We ran HSE on V_Cs in ZnTmCsTe₃ (space group Cmcm) (remark: 4f levels left out) and found that its transition level above valence band (0/-1) is 0.05 eV and its transition level below conduction band (0/-1) is 2.04 eV.

We ran r²SCAN on Ca2Ir2InGa3 (space group Cm) and found that its interband ε2 (3 eV) is 10 and its interband ε2 (5 eV) is 5.6.

When Nb6RuIn (space group Pm-3) is calculated with r²SCAN, the elastic constant (C11) is 351 GPa, the elastic constant (C12) is 109 GPa and the elastic constant (C44) is 60.7 GPa.

When Al₆Cu₃Rh (space group P3m1) is calculated with r²SCAN, the interband ε2 (3 eV) is 20 and the interband ε2 (5 eV) is 6.9.